[r²SCAN+rVV10] hexagonal KNbTe2 (P-6m2, hexagonal): volume of the unit cell (Z = 1) = 111.7 Å³, volume per atom = 27.92 Å³
[DFT-r2SCAN] monoclinic Ca8MgRh2 (C2/m, monoclinic): volume of the unit cell (22 atoms) = 695.4 Å³